- calcite-type aluminum orthoborate: LAK unit-cell volume (hexagonal axes) 240.3 Å³, number of atoms in the cell 30
- ordered SnS₀.₂₅Se₀.₇₅ (Pmm2): r2SCAN+rVV10 unit-cell volume (8 atoms) 211.8 Å³, volume per atom 26.48 Å³